[HSE06 hybrid DFT] alpha-SnO in P4/nmm, missing Sn atom neighboring Y incorporated on the Sn sublattice (remark: shallow levels aren't counted): only stable charge state = -1 e
[HSE06 hybrid DFT] Ge, Si at a substitutional site neighboring B at a substitutional site (remark: shallow levels aren't counted): only stable charge state = -1 e
[HSE06 hybrid DFT] wurtzite ZnO in P63mc, F on O's site next to Si on Zn's site (remark: shallow levels aren't counted): only stable charge state = 3 e
[HSE06 hybrid DFT] MgO, Sc incorporated on the Mg sublattice neighboring Na incorporated on the Mg sublattice (remark: shallow levels aren't counted): only stable charge state = 0 e
[HSE06 hybrid DFT] CuAu-type In0.5Ga0.5As, Zn incorporated on the Ga sublattice neighboring Si incorporated on the In sublattice, ordered mixed crystal (remark: shallow levels aren't counted): only stable charge state = 0 e
[HSE06 hybrid DFT] zincblende Si0.5Ge0.5, Sb incorporated on the Si sublattice neighboring C incorporated on the Si sublattice, ordered mixed crystal (remark: C_Si–Sb_Si(+1) can rearrange into a lower defect; shallow levels aren't counted): only stable charge state = 1 e